| Compound | Symmetry | Case | Theory | Cell volume per atom [A^3/atom] |
|---|---|---|---|---|
| Hf2ZrTi3N6 | C2/m | [100] axis strained uniaxially by +0.8% | HSE03+SOC | 10.6 |
| In2GeSTe2 | Fmm2 | - | r²SCAN | 26.8 |